Calculated properties

At the DFT-r2SCAN level, MgCu2Si [Cmcm, #63] shows a reflectance (λ = 450 nm) of 45 %, a reflectance (λ = 550 nm) of 62 %, a reflectance (λ = 633 nm) of 58 % and a reflectance (λ = 650 nm) of 59 %.
At the DFT-r2SCAN level, Y2HfO5 [Pnma] shows an Y-projected mean phonon frequency of 175 cm-1, a Hf-projected mean phonon frequency of 170 cm-1 and an O-projected mean phonon frequency of 417 cm-1.
According to DFT-r2SCAN, the (105) Mn4CoAl5 surface [P4/mmm, #123] (terminated by Mn4CoAl5 over Mn4CoAl5) has an outward relaxation of surface Co atoms relative to the slab center of 0.05 Å.
At the r2SCAN+rVV10 level, Ir(SH)Se [P3m1] shows an in-plane electron effective mass m*_ab of 0.49 m0 and an electron effective mass along [001] of 0.72 m0.
According to r2SCAN+rVV10, tin(100) in contact with barium tungstate (001) has an interface spacing of 2.79 Å.
At the r2SCAN + SOC level, HoMgIn [P-62m] (remark: The undoped crystal's own electrons and holes change the coefficient by 10 μV/K or more up to 10²⁰ per cm³ at 300 K, up to 10²¹ at 600 K and up to 10²¹ at 900 K, and the second set's often at heavier doping and lower temperature too. Those values, of which some even have their sign reversed, hang on the overlap, and on giving electrons and holes the same relaxation time. r2SCAN can close a real gap. In the DFT code and without spin-orbit coupling, HSE06 gives these bands no gap) shows an intrinsic Seebeck coefficient at room temperature with DOS scattering of 4 μV/K, an intrinsic Seebeck coefficient at 600 K with DOS scattering of 7 μV/K and an intrinsic Seebeck coefficient at 900 K with DOS scattering of 6 μV/K.
At the MACE-MPA-0 (machine-learned potential) level, the (10-10) Zr3In surface [P63/mmc, #194] (10.8 Å thick layer) shows a specific surface energy of 1.61 J/m².
At the r2SCAN+rVV10 shifted to the HSE06 gap level, C11H18O3 [P21] shows a direct absorption onset at α = 1 μm⁻¹ of 6.02 eV, a calculated onset–gap separation (E_onset − E_gap) of 0.30 eV, a direct absorption onset at α = 10 μm⁻¹ of 6.69 eV, a direct-transition absorption coefficient α(589 nm) of 0.00 per μm and an ideal solar cell efficiency for a 0.5 μm thick absorber with direct absorption only of 0.0 %.
According to r2SCAN+U+rVV10, SnV2Br6 [C2/m] has a DOS-weighted average of E − E_VBM over occupied Br 4p states of -3.33 eV.
According to DFT-PBEsol, MoPdGeSi [Pmn21, #31] has a frequency of the lowest Γ-point optical mode (negative values denote imaginary frequencies) of 104.6 cm-1.
At the r2SCAN+U level, Ni3CoO4 [Pm-3m] shows a bulk elastic modulus of 207 GPa.
At the DFT-r2SCAN level, NiPt [P2/m, #10] shows a maximum ρλ over the transport axes of 14.7 ×10⁻¹⁶ Ω m² and a current spin polarization of 45 %.
At the HSE06 + SOC level, electrons in HfTiS4 [P2/m] shows a maximum PF/τ at room temperature with a Seebeck coefficient of at least 100 μV/K in magnitude of 19 ×10¹⁰ W/(m K² s).
According to r2SCAN+rVV10 with HSE06 band edges, platinum diselenide (0001)/niobium pentoxide (100), lattice match 2 (remark: this method failed a lab check: a barrier's change between two metals on one substrate) has an n-SBH of 0.447 eV and a p-SBH of 3.66 eV.
As measured, CaCd2As2 (P-3m1) has a density of 5.74 g/cm³ (CaAl2Si2 type, X-ray density, X-ray diffraction). At the DFT-r2SCAN level, CaCd2As2 [P-3m1, #164] shows a formation energy relative to the convex hull of 0.0 meV/atom, a cohesive energy per atom of 2.74 eV per atom and a theoretical density of 5.69 g/cm3.
At the DFT-HSE06 level, LaAgSb [P63/mmc, #194] shows a polycrystalline shear modulus in the Voigt-Reuss-Hill approximation of 38.09 GPa, an isotropic Young's modulus in the Voigt–Reuss–Hill (VRH) scheme of 95.32 GPa, an elastic stiffness coefficient c11 of 123.0 GPa, an elastic stiffness coefficient c12 of 53.74 GPa, an elastic stiffness coefficient c13 of 38.20 GPa and an elastic stiffness coefficient c33 of 84.02 GPa.